Bi2RuAlO6 in R-3 / MACE-MPA-0 (machine-learned potential) / volume of the conventional unit cell (hexagonal axes, Z = 3) 362.0 Å³